First-principles data

- Rh$_6$FeCuGa$_8$ (space group I4/mmm, No. 139): PBEsol+DMFT electronic specific heat coefficient C$_{el}$/T 32.88 mJ/(mol K²)
- InGaPAs (space group Pmm2, No. 25): r²SCAN wavenumber of the lowest-lying optical phonon at the Brillouin zone centre (negative if imaginary) 69.97 cm^-1, average linear thermal expansion coefficient at room temperature 5.488 10⁻⁶/K, mode-averaged Grüneisen parameter at room temperature 0.736, C$_P$(T = 300 K) 91.88 J/(mol K), entropy (298.15 K) 128.32 J/(mol K)
- Sc$_4$PdAg$_3$ (space group P4/mmm, No. 123): r²SCAN E_above_hull 3 meV atom⁻¹, atomization energy per atom 4.03 eV per atom, total density of states (TDOS) at E$_F$ 0.68 per eV per atom, unenhanced Sommerfeld coefficient γ 12.80 mJ/(mol K²), volumetric mass density 6.53 g cm⁻³
- FeRh$_6$Ga$_5$ (space group Cmmm, No. 65): r²SCAN E_above_hull 0.0 meV atom⁻¹, atomization energy per atom 4.96 eV per atom, total density of states (TDOS) at E$_F$ 0.31 per eV per atom, unenhanced Sommerfeld coefficient γ 8.6 mJ/(mol K²), volumetric mass density 10.5 g cm⁻³
- SrSe$_2$ (space group I4/mcm, No. 140): r²SCAN+rVV10 50 K vibrational entropy 17.1 J/(mol K), 100 K vibrational entropy 48.6 J/(mol K), 200 K vibrational entropy 93.0 J/(mol K), 298 K vibrational entropy 121.2 J/(mol K), 600 K vibrational entropy 172.5 J/(mol K), 1000 K vibrational entropy 210.6 J/(mol K)
- SrAl$_2$Si$_2$O$_8$ (space group P$\bar{3}$c1, No. 165): r²SCAN C$_V$ at 50 K 30 J/(mol K), C$_V$ at 100 K 82 J/(mol K), C$_V$ at 200 K 157 J/(mol K), C$_V$ at 298 K 208 J/(mol K), C$_V$ at 600 K 281 J/(mol K), C$_V$ at 1000 K 307 J/(mol K)
- a-Ni$_{0.59}$Co$_{0.26}$Hf$_{0.15}$: r²SCAN (remark: a learned potential made the glass; some cells are partly ordered) S$_{vib}$(300 K) 3.86 k_B per atom, zero point energy E$_{ZP}$ 33.6 meV atom⁻¹
- MgInGe (space group P$\bar{6}$2m, No. 189): r²SCAN E_above_hull 109 meV atom⁻¹, atomization energy per atom 2.73 eV per atom, total density of states (TDOS) at E$_F$ 0.30 per eV per atom, unenhanced Sommerfeld coefficient γ 2.13 mJ/(mol K²), volumetric mass density 5.41 g cm⁻³
- PbMnO3 (space group Pm-3m): r²SCAN+U E_above_hull 146 meV atom⁻¹, total density of states (TDOS) at E$_F$ 0.33 per eV per atom, unenhanced Sommerfeld coefficient γ 3.95 mJ/(mol K²), volumetric mass density 9.01 g cm⁻³, formation energy with SOC -1.485 eV per atom
- Sc3Ag4Zn4 (space group Immm): r²SCAN E_above_hull 74 meV atom⁻¹, atomization energy per atom 2.92 eV per atom, total density of states (TDOS) at E$_F$ 0.57 per eV per atom, unenhanced Sommerfeld coefficient γ 14.7 mJ/(mol K²), volumetric mass density 7.04 g cm⁻³
- TiSe2 (space group Fd-3m): PBEsol wavenumber of the lowest-lying optical phonon at the Brillouin zone centre (negative if imaginary) 86.61 cm^-1, average linear thermal expansion coefficient at room temperature 14.79 10⁻⁶/K, mode-averaged Grüneisen parameter at room temperature 1.176, C$_P$(T = 300 K) 71.73 J/(mol K), entropy (298.15 K) 101.94 J/(mol K)
- MgNb$_2$Ni$_9$ (space group P4/mmm, No. 123): r²SCAN E_above_hull 15 meV atom⁻¹, atomization energy per atom 4.92 eV per atom, total density of states (TDOS) at E$_F$ 0.21 per eV per atom, unenhanced Sommerfeld coefficient γ 6.0 mJ/(mol K²), volumetric mass density 8.57 g cm⁻³